First-principles data

## orthorhombic Ba1 P4 Te2 (Pnma, No. 62), vacancy on the Te sublattice, 4c site (0.44, 0.25, 0.44)
r2SCAN+rVV10 with HSE06 band edges results
unpaired-spin count for q = +1: 1
unpaired-spin count for q = 0: 0.00
unpaired-spin count for q = -2: 0.00

## monoclinic O9 Se2 V2 (P21/c, No. 14), native O interstitial
r2SCAN+rVV10 with HSE06 band edges results
unpaired-spin count for q = +4: 0.00
unpaired-spin count for q = +3: 1
unpaired-spin count for q = +2: 0.00
unpaired-spin count for q = 0: 0.00